r²SCAN+rVV10 gives amorphous Hf<sub>0.49</sub>Al<sub>0.29</sub>Zr<sub>0.22</sub>O<sub>0.83</sub>N<sub>0.68</sub> (remark: a learned potential made the glass) a phonon contribution to the entropy at 300 K of 2.21 k_B per atom and a zero-point vibrational energy (ZPVE) of 74.1 meV per atom.